DFT results

RbPrHP3O10 (space group P-1) by r²SCAN => shear modulus of elasticity 23.1 GPa, Young's modulus (Y) 57.7 GPa, Poisson's ratio ν 0.25, ρ_calc 3.57 g/cm^3, bulk modulus B 33.7 GPa, Ranganathan–Ostoja-Starzewski anisotropy index 1.2
C11H10BrN3O (space group P-1, no. 2) by r2SCAN+rVV10 => shear modulus of elasticity 5.6 GPa, Young's modulus (Y) 14.8 GPa, Poisson's ratio ν 0.32, ρ_calc 1.78 g/cm^3, bulk modulus B 12.4 GPa, Ranganathan–Ostoja-Starzewski anisotropy index 5.5
ReCO4N3H6 (space group P-1, no. 2) by r2SCAN+rVV10 => shear modulus of elasticity 10.5 GPa, Young's modulus (Y) 26.9 GPa, Poisson's ratio ν 0.28, ρ_calc 3.47 g/cm^3, bulk modulus B 18.9 GPa, Ranganathan–Ostoja-Starzewski anisotropy index 2.2
AsMn3Po2 (space group I4/mmm, no. 139) by r2SCAN+rVV10 => shear modulus of elasticity 15 GPa, Young's modulus (Y) 37 GPa
delafossite CuFeO2 (space group R-3m) by r2SCAN+U+rVV10 => shear modulus of elasticity 49 GPa, Young's modulus (Y) 134 GPa
Al4NiRb2Si2 (space group I4/mmm, no. 139) by r2SCAN+rVV10 => shear modulus of elasticity 25 GPa, Young's modulus (Y) 60 GPa
O6PbSrTi2 (space group Amm2, no. 38) by r2SCAN+U => shear modulus of elasticity 70 GPa, Young's modulus (Y) 174 GPa
Cd3MnO4 (space group I4/mmm, no. 139) by r2SCAN+U => shear modulus of elasticity 55 GPa, Young's modulus (Y) 148 GPa
C8RbTe (space group C2/m, no. 12) by r2SCAN+rVV10 => shear modulus of elasticity 48 GPa, Young's modulus (Y) 117 GPa
CoPd2O6 (space group P-31m) by r2SCAN+U+rVV10 => shear modulus of elasticity 50.8 GPa, Young's modulus (Y) 126 GPa, Poisson's ratio ν 0.24, ρ_calc 6.30 g/cm^3, bulk modulus B 46.1 GPa, Ranganathan–Ostoja-Starzewski anisotropy index 9.3
GeIn2Se4 (space group C2/m, no. 12) by r2SCAN+rVV10 => shear modulus of elasticity 24.5 GPa, Young's modulus (Y) 63.6 GPa, Poisson's ratio ν 0.30, ρ_calc 5.89 g/cm^3, bulk modulus B 51.4 GPa, Ranganathan–Ostoja-Starzewski anisotropy index 0.71
BaSn2F6 (space group C2/c) by r²SCAN => shear modulus of elasticity 12.8 GPa, Young's modulus (Y) 33.5 GPa, Poisson's ratio ν 0.31, ρ_calc 5.20 g/cm^3, bulk modulus B 24.3 GPa, Ranganathan–Ostoja-Starzewski anisotropy index 2.8